Simulation summary

tetragonal Mn₉Al (P4/mmm) by r2SCAN meta-GGA → cell volume V 147.9 Å³, number of formula units Z 1
CdPdCl4 (P-421m) by r2SCAN+rVV10 → cell volume V (Z = 2) 293.2 Å³
rhombohedral Zn₂SnO₄ (R3̄) by HSE06 hybrid DFT → cell volume V (hexagonal axes, Z = 18) 1646 Å³
KNaMnO2 (C2/c) by r2SCAN+U → cell volume V (20 atoms) 353.8 Å³, volume per atom 17.69 Å³
tetragonal Ta₄Nb₅ (I4/mmm) by HSE06 hybrid DFT → cell volume V 322.9 Å³, number of atoms in the cell 18, volume per atom 17.94 Å³
monoclinic Y₂ScAlO₆ (C2/m) by r2SCAN+D3(BJ)-ATM → cell volume V 224.0 Å³, number of atoms in the cell 20
Hg3SSe2 (P3m1) by PET-OMAD-S+D3(BJ) (machine-learned potential) → cell volume V (12 atoms) 320.9 Å³, volume per atom 26.74 Å³
Cu3SbTeSe3 (Cm) by DFT (PBEsol) → cell volume V 374.3 Å³, number of formula units Z 2, volume per atom 23.39 Å³
orthorhombic FePt₂Ni (Pmmm) by DFT (PBEsol) → cell volume V 52.45 Å³, number of formula units Z 1
rhombohedral Li₄Tb₃TmSe₈ (R3̄m) by r2SCAN meta-GGA → cell volume V (hexagonal axes) 1109 Å³, number of atoms in the cell 48
cubic Mn₃ZnC (Pm3̄m) by r2SCAN meta-GGA → cell volume V 62.80 Å³, number of formula units Z 1
orthorhombic Hf₂CuGa (Amm2) by r2SCAN meta-GGA → cell volume V (Z = 2) 141.4 Å³
tetragonal WGeSi (I4mm) by DFT (PBE) → cell volume V (6 atoms) 87.34 Å³
CuAgCdSnS4 (I-4) by HSE06 hybrid DFT → cell volume V (16 atoms) 369.0 Å³
tetragonal FePd₅Sb (P4/mmm) by DFT (PBEsol) → cell volume V (7 atoms) 112.1 Å³, volume per atom 16.01 Å³
rhombohedral AgSiSb (R3m) by vdW-DF3-opt2 → cell volume V (hexagonal axes) 255.8 Å³, number of atoms in the cell 9
Ba2Mg3Ag (R-3m) by r2SCAN meta-GGA → cell volume V (hexagonal axes, Z = 3) 570.9 Å³
rhombohedral InYO₂ (R3̄m) by DFT (PBEsol) → cell volume V (hexagonal axes) 198.5 Å³, number of formula units Z 3, volume per atom 16.54 Å³
tetragonal ordered CuIn₀.₅Ga₀.₅S₂ (I4̄) by r2SCAN meta-GGA → cell volume V (16 atoms) 317.8 Å³
tetragonal Pt₂CoAl₃ (P4/mmm) by DFT (PBEsol) → cell volume V (Z = 1) 79.61 Å³, volume per atom 13.27 Å³
monoclinic IrRuNi₆Si₈ (Pm) by GFN1-xTB (tight binding) (remark: doubtful: it relaxed to a cell whose proportions differ from the given one's by over 8%) → cell volume V 227.6 Å³, number of formula units Z 1, volume per atom 14.22 Å³
monoclinic PtSnS₄ (P2/m) by r2SCAN+rVV10 → cell volume V 125.5 Å³, number of atoms in the cell 6, volume per atom 20.92 Å³
orthorhombic GeSi₅ (Imm2) by DFT (PBE) → cell volume V (12 atoms) 251.1 Å³
cubic ScHfMo₄ (F4̄3m) by r2SCAN meta-GGA → cell volume V (Z = 4) 431.5 Å³
trigonal Pd₂AuTe₆ (P3̄1m) by r2SCAN+rVV10 → cell volume V 223.9 Å³, number of formula units Z 1
tetragonal Al₃P₂As (P4̄m2) by r2SCAN meta-GGA → cell volume V 255.6 Å³, number of formula units Z 2
rhombohedral Ba₂PtAl₂ (R3̄m) by r2SCAN meta-GGA → cell volume V (hexagonal axes, 15 atoms) 497.2 Å³
tetragonal BeCdSi₂P₄ (I4̄) by r2SCAN meta-GGA → cell volume V (16 atoms) 302.1 Å³
ScNi4H5 (I4/m) by r2SCAN meta-GGA → cell volume V (Z = 2) 141.4 Å³
trigonal HfZr₂Ru₉C₃ (P3̄m1) by r2SCAN meta-GGA → cell volume V (Z = 1) 202.2 Å³, volume per atom 13.48 Å³
orthorhombic La₃Ag₄Sn₄ (Immm) by r2SCAN meta-GGA → cell volume V 558.4 Å³, number of formula units Z 2
Pt4In3Ga (I4/mmm) by optPBE-vdW → cell volume V (16 atoms) 285.8 Å³